Computed values

compound & symmetry & system & method & remark & result \\
\hline
orthorhombic SrPtO3 & No. 63 & - & DFT-PBEsol & doubtful & directionally averaged hole effective mass (harmonic mean) 1.746 m₀ \\
tetragonal KMg4PAs2 & No. 123 & - & DFT-PBEsol & - & directionally averaged hole effective mass (harmonic mean) 0.585 m₀ \\
monoclinic SiGeC3 & No. 8 & - & GFN1-xTB (tight binding) & - & directionally averaged hole effective mass (harmonic mean) 0.534 m₀; ΔE_mix vs. Cm Si2C3 and Cm Ge2C3 -46.64 meV atom⁻¹ \\
rhombohedral AgSnP & No. 160 & - & DFT-r2SCAN & doubtful & directionally averaged hole effective mass (harmonic mean) 0.309 m₀ \\
BeHg3S4 & I-42m & - & DFT (LDA) & - & directionally averaged hole effective mass (harmonic mean) 0.138 m₀ \\
monoclinic C6H8N8O8 & No. 12 & pressurized to 1.5 GPa & r²SCAN+D3(BJ) & - & directionally averaged hole effective mass (harmonic mean) 1.158 m₀ \\
monoclinic LaTaN2O & No. 14 & - & DFT-PBEsol & doubtful & directionally averaged hole effective mass (harmonic mean) 3.649 m₀ \\
monoclinic PbGe4O9 & No. 5 & under uniaxial strain of +1.2% in the [100] direction & LAK & doubtful & directionally averaged hole effective mass (harmonic mean) 3.130 m₀ \\
NaAg2BiBr3Cl3 & P1 & - & DFT (LDA) & doubtful & directionally averaged hole effective mass (harmonic mean) 1.447 m₀ \\
spinel ZnGa2O4 & No. 227 & - & DFT-PBEsol & - & directionally averaged hole effective mass (harmonic mean) 1.627 m₀ \\
rhombohedral BaSrSTe & No. 160 & - & optB88-vdW & - & directionally averaged hole effective mass (harmonic mean) 0.457 m₀ \\
Y2CdMgAs2O2 & P-4m2 & - & DFT-HSE06 & - & directionally averaged hole effective mass (harmonic mean) 0.394 m₀ \\